r2SCAN+rVV10 run on monoclinic Y6Te5Se (C2/m, No. 12) finished: states at the Fermi level per eV per atom of its element (Y 4d) = 0.49, states at the Fermi level per eV per atom of its element (Te 5s) = 0.005, states at the Fermi level per eV per atom of its element (Te 5p) = 0.044, states at the Fermi level per eV per atom of its element (Se 4p) = 0.019
r²SCAN run on trigonal AcAlIO6 (P312, No. 149) finished: states at the Fermi level per eV per atom of its element (Al 3p) = 0.001, states at the Fermi level per eV per atom of its element (Ac 6d) = 0.023, states at the Fermi level per eV per atom of its element (Ac 5f) = 0.009, states at the Fermi level per eV per atom of its element (I 5p) = 0.001, states at the Fermi level per eV per atom of its element (O 2p) = 0.086
r²SCAN run on tetragonal strontium platinum antimonide SrPt2Sb2 (P4/nmm, No. 129) finished: states at the Fermi level per eV per atom of its element (Sr 4d) = 0.40, states at the Fermi level per eV per atom of its element (Pt 5d) = 0.38, states at the Fermi level per eV per atom of its element (Sb 5s) = 0.078, states at the Fermi level per eV per atom of its element (Sb 5p) = 0.48
r²SCAN run on HfZrIr4Zn2 (P4/mmm) finished: states at the Fermi level per eV per atom of its element (Hf 5d) = 0.054, states at the Fermi level per eV per atom of its element (Zr 4d) = 0.064, states at the Fermi level per eV per atom of its element (Ir 5d) = 0.099, states at the Fermi level per eV per atom of its element (Zn 3d) = 0.002
r²SCAN run on hexagonal Sc-Cu-Zn compound Sc2Cu3Zn (P63/mmc, No. 194) finished: states at the Fermi level per eV per atom of its element (Sc 3d) = 1.07, states at the Fermi level per eV per atom of its element (Cu 3d) = 0.11, states at the Fermi level per eV per atom of its element (Zn 3d) = 0.013
r²SCAN run on orthorhombic Y-Ni-Al compound YNiAl4 (Cmcm, No. 63) finished: states at the Fermi level per eV per atom of its element (Y 4d) = 0.52, states at the Fermi level per eV per atom of its element (Ni 3d) = 0.27, states at the Fermi level per eV per atom of its element (Al 3p) = 0.22
r2SCAN+rVV10 run on orthorhombic lanthanum phosphide La3P (Pnma, No. 62) finished: states at the Fermi level per eV per atom of its element (La 5d) = 0.81, states at the Fermi level per eV per atom of its element (La 4f) = 0.085, states at the Fermi level per eV per atom of its element (P 3p) = 0.087
r²SCAN run on alpha-ThSi2-type lanthanum digermanide finished: states at the Fermi level per eV per atom of its element (La 5d) = 0.42, states at the Fermi level per eV per atom of its element (La 4f) = 0.12, states at the Fermi level per eV per atom of its element (Ge 4s) = 0.073, states at the Fermi level per eV per atom of its element (Ge 4p) = 0.22
r²SCAN run on hexagonal Sc-Zn-Sn compound ScZnSn (P63/mmc, No. 194) finished: states at the Fermi level per eV per atom of its element (Sc 3d) = 0.38, states at the Fermi level per eV per atom of its element (Zn 3d) = 0.005, states at the Fermi level per eV per atom of its element (Sn 5s) = 0.006, states at the Fermi level per eV per atom of its element (Sn 5p) = 0.067
r²SCAN run on hexagonal Sc-Zn-Al compound ScZnAl (P-6m2, No. 187) finished: states at the Fermi level per eV per atom of its element (Sc 3d) = 1.28, states at the Fermi level per eV per atom of its element (Zn 3d) = 0.018, states at the Fermi level per eV per atom of its element (Al 3p) = 0.24
r2SCAN+rVV10 run on orthorhombic Ba-Bi compound Ba2Bi (Pnma, No. 62) finished: states at the Fermi level per eV per atom of its element (Ba 5d) = 0.080, states at the Fermi level per eV per atom of its element (Bi 6s) = 0.001, states at the Fermi level per eV per atom of its element (Bi 6p) = 0.030
r2SCAN+rVV10 run on ZnSnSb2 (P-4m2) finished: states at the Fermi level per eV per atom of its element (Zn 3d) = 0.001, states at the Fermi level per eV per atom of its element (Sn 5s) = 0.007, states at the Fermi level per eV per atom of its element (Sn 5p) = 0.006, states at the Fermi level per eV per atom of its element (Sb 5s) = 0.002, states at the Fermi level per eV per atom of its element (Sb 5p) = 0.029
r²SCAN run on hexagonal La-Co-In compound La3Co2In4 (P-6, No. 174) finished: states at the Fermi level per eV per atom of its element (La 5d) = 0.31, states at the Fermi level per eV per atom of its element (La 4f) = 0.040, states at the Fermi level per eV per atom of its element (Co 3d) = 0.35, states at the Fermi level per eV per atom of its element (In 5s) = 0.013, states at the Fermi level per eV per atom of its element (In 5p) = 0.19
r²SCAN run on tetragonal Y-Rh-Au compound YRhAu2 (I4/mmm, No. 139) finished: states at the Fermi level per eV per atom of its element (Y 4d) = 0.36, states at the Fermi level per eV per atom of its element (Rh 4d) = 0.29, states at the Fermi level per eV per atom of its element (Au 5d) = 0.030
r²SCAN run on La2CuGe3 (Fmmm) finished: states at the Fermi level per eV per atom of its element (La 5d) = 0.62, states at the Fermi level per eV per atom of its element (La 4f) = 0.056, states at the Fermi level per eV per atom of its element (Cu 3d) = 0.071, states at the Fermi level per eV per atom of its element (Ge 4s) = 0.014, states at the Fermi level per eV per atom of its element (Ge 4p) = 0.10
r²SCAN run on tetragonal strontium calcium germanide Sr4CaGe3 (I4/mcm, No. 140) finished: states at the Fermi level per eV per atom of its element (Sr 4d) = 0.067, states at the Fermi level per eV per atom of its element (Ca 3d) = 0.072, states at the Fermi level per eV per atom of its element (Ge 4s) = 0.00, states at the Fermi level per eV per atom of its element (Ge 4p) = 0.15